Computed values

Compound  Space group  Method  Result
NbO5W  C2/c  r2SCAN+U  W spin moment magnitude (with SOC) 0.41 μ_B
CrO6TlW  P312  r2SCAN+U  Cr spin moment magnitude (with SOC) 2.40 μ_B
AgSe3U  R-3  r2SCAN+rVV10  U spin moment magnitude (with SOC) 1.25 μ_B
Mn3Cr3Te8  R-3m  r2SCAN+rVV10  Mn spin moment magnitude (with SOC) 4.26 μ_B; Cr spin moment magnitude (with SOC) 3.30 μ_B; net spin magnetic moment including spin–orbit interaction 23.04 μB per formula unit
Cl6KNp  R-3  r2SCAN+rVV10  Np spin moment magnitude (with SOC) 1.99 μ_B
FeTaV  Imma  DFT (r2SCAN)  V spin moment magnitude (with SOC) 0.35 μ_B; Fe spin moment magnitude (with SOC) 1.99 μ_B; net spin magnetic moment including spin–orbit interaction 1.49 μB per formula unit
Au2MgNiO6  C2/c  r2SCAN+U  Ni spin moment magnitude (with SOC) 1.42 μ_B
CrF6GaTl2  Pmmn  r2SCAN+U  Cr spin moment magnitude (with SOC) 2.39 μ_B; net spin magnetic moment including spin–orbit interaction 3.00 μB per formula unit
F6KNiPb  P312  r2SCAN+U  Pb spin moment magnitude (with SOC) 0.17 μ_B; Ni spin moment magnitude (with SOC) 1.78 μ_B
AmB2H8  Fdd2  DFT (r2SCAN)  Am spin moment magnitude (with SOC) 5.96 μ_B; net spin magnetic moment including spin–orbit interaction 6.86 μB per formula unit
F6LiNiTl  P42nm  r2SCAN+U  Ni spin moment magnitude (with SOC) 1.75 μ_B